First-principles data

rhombohedral VMoN2 [R-3m] by MACE-MPA-0 (machine-learned potential) => volume of the conventional unit cell (hexagonal axes) 113.1 Å³, number of atoms in the cell 12